Formula & Symmetry & Case & Method & Result \\
\hline
VO(OH)2 & C2/c & - & HSE06 & computed smallest valence-to-conduction band separation at the same k-point 3.30 eV \\
ScTaCo$_{2}$Bi$_{2}$(100) surface & Pmn2$_{1}$ & 8.6 Å film & r2SCAN+rVV10 & surface ionization energy 4.24 eV \\